With r2SCAN shifted to the HSE06 gap, we obtain for Ga$_3$O$_3$N (space group P-6) a refractive index at 589 nm (across c) of 1.90 and a refractive index at 589 nm (along c) of 1.93.
Calculations on NpO$_3$F$_2$ (space group C2/m) with r2SCAN shifted to the HSE06 gap+SOC yield a refractive index at 589 nm (along b) of 1.76, a refractive index at 589 nm (at 29° from c) of 1.96 and a refractive index at 589 nm (at 32° from a) of 3.11.
With r2SCAN shifted to the HSE06 gap, we obtain for PuLiNaO$_3$ (space group P2$_1$/m) a refractive index at 589 nm (at 29° from a) of 1.83, a refractive index at 589 nm (at 35° from c) of 2.10 and a refractive index at 589 nm (along b) of 2.25.
With r2SCAN shifted to the HSE06 gap, we obtain for Tc$_2$AcO$_8$Br (space group C2/m) a refractive index at 589 nm (along b) of 1.98, a refractive index at 589 nm (at 30° from a) of 2.01 and a refractive index at 589 nm (at 35° from c) of 2.03.
With r2SCAN+rVV10 shifted to the HSE06 gap, we obtain for Ag2SnTe2 (space group C2/c) a refractive index at 589 nm (at 18° from c) of 2.99, a refractive index at 589 nm (at 59° from a) of 4.77 and a refractive index at 589 nm (along b) of 5.51.
With r2SCAN shifted to the HSE06 gap, we obtain for Mg2TiGeN4 (space group Pmn21) a refractive index at 589 nm (along a) of 2.34, a refractive index at 589 nm (along b) of 2.26 and a refractive index at 589 nm (along c) of 2.36.
With r2SCAN+rVV10 shifted to the HSE06 gap, we obtain for C$_{17}$H$_{12}$FNO$_3$ (space group P2$_1$) a refractive index at 589 nm (at 17° from a) of 1.60, a refractive index at 589 nm (along b) of 2.01 and a refractive index at 589 nm (at 15° from c) of 2.15.
With r2SCAN shifted to the HSE06 gap, we obtain for Sm$_4$PmN$_5$ (space group I4) a refractive index at 589 nm (across c) of 2.75 and a refractive index at 589 nm (along c) of 2.79.
With r2SCAN shifted to the HSE06 gap, we obtain for Ca2YbRuO6 (space group P21/c) a refractive index at 589 nm (nearly perpendicular to the bc plane) of 2.35, a refractive index at 589 nm (at 3° from c) of 2.37 and a refractive index at 589 nm (along b) of 2.40.
Calculations on BaFeCl4 (space group I4122) with r2SCAN+U+rVV10 shifted to the HSE06 gap yield a refractive index at 589 nm (across c) of 1.68 and a refractive index at 589 nm (along c) of 1.72.
With r2SCAN shifted to the HSE06 gap, we obtain for YTm$_3$Li$_4$Se$_8$ (space group R-3m) a refractive index at 589 nm (across c) of 2.67 and a refractive index at 589 nm (along c) of 2.52.
Calculations on CoMnO3 (space group R-3) with r2SCAN+U shifted to the HSE06 gap yield a refractive index at 589 nm (across c) of 2.97 and a refractive index at 589 nm (along c) of 2.77.